1. scheelite-type MoBaO₄ [I4₁/a]: PBE0 net magnetic moment 0.00 μB per formula unit
2. rhombohedral SnK₂GeH₆ [R3m]: r2SCAN+rVV10 net magnetic moment 0.00 μB per formula unit
3. monoclinic Sn₂TlKO₃ [Cm]: r²SCAN net magnetic moment 0.00 μB per formula unit
4. SrCrB3O7 [Cmme]: r²SCAN (remark: another spin order may be lower) net magnetic moment 3.0 μB per formula unit
5. monoclinic Pu₂SrCs₃O₉ [Cm]: r²SCAN net magnetic moment 0.00 μB per formula unit
6. beta-FeB [Pnma]: vdW-DF2 net magnetic moment 1.21 μB per formula unit
7. rhombohedral CuK₄As₂ [R3̄m]: GGA-PBE net magnetic moment 0.98 μB per formula unit
8. tetragonal GaCoFe [I4mm]: PBEsol+SOC (remark: other calculations of this phase find no net moment) net magnetic moment 3.41 μB per formula unit
9. triclinic MoNb₁₅In₁₆O₄₈ [P1]: r2SCAN+rVV10 (remark: the magnetic order is undecided) net magnetic moment 1.00 μB per formula unit
10. ν-DyBO₃ [P1̄]: r²SCAN (remark: 4f moments left out) net magnetic moment 0.00 μB per formula unit
11. MnFeIn2 [P4/mmm]: HISS (remark: doubtful: it relaxed to a cell whose proportions differ from the given one's by over 8%; other calculations of this phase find no net moment) net magnetic moment 6.85 μB per formula unit
12. orthorhombic Au₂CsF₇ [Aea2]: r²SCAN net magnetic moment 0.00 μB per formula unit